Computed values

## cubic SiC2N4(110) covered by cubic ScPt(110)
r2SCAN+rVV10 with HSE06 band edges results
remark: this method failed a lab check: a barrier's change between two metals on one substrate
Schottky barrier to the conduction band: 2.95 eV
Schottky barrier to the valence band: 2.61 eV

## IrCuK2H6 (P-3m1), -0.5% biaxial strain in the (0001) plane
r2SCAN meta-GGA results
lowest optical phonon frequency at Γ (imaginary shown as negative): -50.46 cm⁻¹

## ordered Cd0.25Zn0.75Se0.5S0.25Te0.25 (Cm)
DFT-LDA results
remark: doubtful: it includes the strain energy of another functional's geometry
heat of formation: -0.6 eV/atom

## C15H14N2OSe (P-1)
r2SCAN+rVV10 results
electron band mass: 5.50 mₑ

## Sc2Sr2Si2O (I4/mmm), silicon 2p core state, reference: silicon, in space group 227
r2SCAN meta-GGA results
BE relative to EF: 97.63 eV
XPS chemical shift: -1.16 eV
initial-state contribution to the core-level shift: -0.78 eV
final-state contribution to the CLS: -0.38 eV

## CuPd5Mg2 (Pbam)
r2SCAN meta-GGA results
unsigned quadrupole coupling constant (QCC) of Cu: 2.60 MHz
highest-frequency Cu NQR line: 1.49 MHz

## SnIn5 (R32)
r2SCAN meta-GGA results
D(EF) with spin-orbit interaction: 0.47 per eV per atom

## C12H9NO3S2 (P-1)
r2SCAN+rVV10 results
average net Bader charge per C atom: 0.28 e
average net Bader charge per H atom: 0.08 e
average net Bader charge per O atom: -1.15 e
average net Bader charge per N atom: -1.29 e
average net Bader charge per S atom: 0.30 e

## V16SiC4 (C2/m)
r2SCAN meta-GGA results
maximum ρλ over the transport axes: 25.5 ×10⁻¹⁶ Ω m²

## HgSr2I4 (R-3m)
r2SCAN+rVV10 results
average net Bader charge per Sr atom: 1.54 e
average net Bader charge per Hg atom: -0.02 e
average net Bader charge per I atom: -0.76 e

## Zn2PdBa (Cmcm)
r2SCAN meta-GGA results
average volume per atom: 23 Å^3/atom

## CaSiTeO6 (P-6c2), +1.5% uniaxial strain along [0001]
HSE06+BSE results
Eb (lowest direct exciton): 1.193 eV
optical gap (lowest bright exciton): 4.735 eV
refractive index at 589 nm including excitonic effects: 1.887

## WHf2Si2 (P4/mbm)
r2SCAN meta-GGA results
average volume of hafnium atoms by Bader partitioning: 13.4 Å3
average volume of tungsten atoms by Bader partitioning: 20.5 Å3
average volume of silicon atoms by Bader partitioning: 17.6 Å3

## amorphous B19Fe71Ti10 alloy
r2SCAN meta-GGA results
remark: a learned potential made the glass
mass density: 6.996 g/cm^3
average coordination number Z: 12.135
mean bond distance: 2.503 Å
formation energy: -0.032 eV/atom

## Au3Mg6Ba2 (P-62m)
r2SCAN meta-GGA results
density of states at the Fermi level: 0.56 per eV per atom

## RuMnSc (Imma)
r2SCAN meta-GGA results
Re(ε) at 633 nm: -0.98
imaginary part of the dielectric function at 633 nm: 24